Computed values

Q: What does r2SCAN give for Li2Sr2Sn3 (space group No. 63)?
A: The total magnetic moment per formula unit is 0.00 μB.

Task: estimate the r2SCAN result for Ba2TiNbO6 (space group Fm-3m).
Answer: magnetic moment per formula unit 0.00 μB

Q: What does PBEsol give for Ir5Pt3Ni2 (space group No. 8) (remark: another spin order may be lower)?
A: The net magnetic moment is 0.50 μB per formula unit.

Q: What does r2SCAN+rVV10 give for Ba3ThSe7 (space group Imm2)?
A: The magnetic moment per formula unit is 0.00 μB.

Q: What does PBEsol give for Mn2Nb2Cr3Ru (space group Pmmm) (remark: doubtful; another spin order may be lower)?
A: The magnetic moment is 2.12 μB/formula unit.

Q: What does r2SCAN+rVV10 give for LiOsWO6 (space group No. 60)?
A: The M_tot per f.u. is 0.00 μ_B.

Task: estimate the r2SCAN result for Cr3Si4 (space group No. 139).
Answer: magnetic moment 0.00 μB per formula unit

Task: estimate the r2SCAN result for CaIn2C2 (space group No. 164).
Answer: total spin moment 0.00 μB per formula unit

Task: estimate the mBEEF result for ZrCrSb (space group Pnma).
Answer: magnetic moment 0.00 μB per formula unit

Q: What does r2SCAN+D4 give for TiNbS6 (space group No. 6)?
A: The total spin moment is 0.00 μB per formula unit.

Q: What does r2SCAN give for RbInMn2F10 (space group No. 51) (remark: another spin order may be lower)?
A: The total spin moment is 8.01 μB per formula unit.

Task: estimate the PBE result for Na3CoH6 (space group No. 14).
Answer: magnetic moment 0.00 μB per formula unit

Q: What does PBE give for Al2B2P2O11 (space group Imm2)?
A: The net magnetic moment is 0.00 μB per formula unit.

Q: What does r2SCAN+U give for K2MnO4 (space group No. 62) (remark: the magnetic order is undecided)?
A: The total magnetic moment is 1.00 μB/formula unit.

Task: estimate the r2SCAN result for MnRe2O6 (space group P-31m).
Answer: net magnetic moment 0.00 μB/formula unit

Q: What does r2SCAN give for Li3FeB3O7 (space group No. 2)?
A: The net moment per formula unit is 0.00 μB.

Task: estimate the PBE+U result for Na2CaFeF7 (space group No. 46) (remark: another spin order may be lower).
Answer: magnetic moment 5.00 μB per formula unit

Q: What does HSE06 give for CsAg2PO4 (space group No. 121)?
A: The net magnetic moment is 0.00 μB per formula unit.

Task: estimate the PBE result for ZnMn2F6 (space group No. 12).
Answer: total spin moment 5.00 μB per formula unit

Task: estimate the r2SCAN+rVV10 result for CsLaCdTe3 (space group No. 63).
Answer: M_tot per f.u. 0.00 μ_B

Task: estimate the TASK result for TiHf4 (space group R-3m) (remark: another spin order may be lower).
Answer: M_tot per f.u. 4.37 μ_B

Q: What does r2SCAN give for SrPb (space group No. 63)?
A: The net moment per formula unit is 0.00 μB.

Task: estimate the r2SCAN+rVV10 result for Tl2MgPdF6 (space group No. 139).
Answer: total spin moment per formula unit 0.00 μB

Task: estimate the PBEsol result for YMn2P2 (space group No. 139) (remark: other calculations of this phase find no net moment).
Answer: M_tot per f.u. 1.43 μ_B

Task: estimate the r2SCAN+rVV10 result for Cs2CrCl6 (space group I4/mmm) (remark: the magnetic order is undecided).
Answer: net moment 0.00 μB/formula unit

Q: What does r2SCAN+rVV10 give for MnInSn2Se4 (space group P2/m)?
A: The net magnetic moment is 0.00 μB per formula unit.

Task: estimate the WC result for TiPt6Ge6 (space group P6/mmm) (remark: another spin order may be lower).
Answer: total spin moment 0.99 μB per formula unit

Q: What does r2SCAN+rVV10 give for Li4SrAs2 (space group No. 166)?
A: The magnetic moment is 0.00 μB per formula unit.

Task: estimate the r2SCAN result for MgPt4Au (space group No. 65).
Answer: net moment per formula unit 0.00 μB

Task: estimate the PBEsol result for Rb3Sc2CrO6 (space group No. 12) (remark: the magnetic order is undecided).
Answer: magnetic moment 3.0 μB per formula unit

Q: What does r2SCAN+U give for FeCO3 (space group No. 15)?
A: The magnetic moment is 0.00 μB per formula unit.

Task: estimate the r2SCAN+U result for Cs2V4O9 (space group No. 122).
Answer: magnetic moment 0.00 μB/formula unit